DFT results

LiLa3Y3Al3Se14 [P1, no. 1] | evGW0 from r²SCAN | smallest direct gap from eigenvalue self-consistent GW0 4.01 eV
cubic K2Sn2O3 | evGW0 from r²SCAN | smallest direct gap from eigenvalue self-consistent GW0 2.80 eV